Simulation summary

Sr3CaN2I2 (Cm) was studied in r2SCAN+rVV10, where its hole mass (along b) equals 9.8 m_e and its hole mass (at 4° from c) equals 18 m_e. Within r2SCAN+U, Ba2Ni7F18 (P-1) is found to have a hole mass (at 11° from [110]) of 9.3 m_e, a hole mass (at 18° from [1−10]) of 24 m_e and a hole mass (at 15° from c) of 49 m_e. Within r2SCAN meta-GGA, Li3TbDy2S6 (#12) is found to have a hole mass (normal to the ab plane) of 0.45 m_e, a hole mass (along a) of 2.2 m_e and a hole mass (along b) of 2.2 m_e. GdB6O9(OH)3 (#161) was studied in r2SCAN meta-GGA, where its hole mass (in the ab plane) equals 12 m_e and its hole mass (along c) equals 7.4 m_e.